Calculated properties

- Li2TeCl6 (P-31m, #162), 2D form, 1 layer: r2SCAN+D3(BJ) energy of cleavage 0.2 J m⁻²
- scandium thiophosphate (P-1, #2), 2D form, 1 layer: HSE06+D3 energy of cleavage 0.2 J m⁻²
- CdI2-type silicon disulfide, 2D form, 2 layers: r2SCAN+D3(BJ) energy of cleavage 0.3 J m⁻²
- ZrSSe (P2/m), sheet, 1 layer: rVV10 energy of cleavage 0.4 J m⁻²